First-principles data

[r2SCAN+rVV10] monoclinic AuBiTe(111) surface (C2/c): E_surf = 0.5 J m⁻²
[r²SCAN] tetragonal PtThSi(112) surface (I4₁md): E_surf = 1.3 J m⁻²
[r²SCAN] Ti7Ta8WC16 (P-1), (103) surface: E_surf = 1.7 J m⁻²
[r2SCAN+rVV10] tetragonal InAu₂Mg₇(111) surface (P4/mmm): E_surf = 0.9 J m⁻²
[r²SCAN] monoclinic AlCuSeS(110) surface (Cc): E_surf = 0.5 J m⁻²
[GGA-PBEsol] Y2PtAg (P4/mmm), (110) surface, 7.4 Å film: E_surf = 1.1 J m⁻²
[r²SCAN] Sc2Ti6TaN9 (P-31m), (11-22) surface: E_surf = 1.5 J m⁻²
[r²SCAN] tetragonal W₈SrBa₇O₃₂(103) surface (I4̄): E_surf = 0.6 J m⁻²